{"formula": "SiO2 (001) (I-42d) covered by Mo3Ga (100)", "xc": "r2SCAN+rVV10", "shortest nearest-neighbor distance across the interface [angstrom]": 2.14, "interfacial dipole [eV]": -2.39}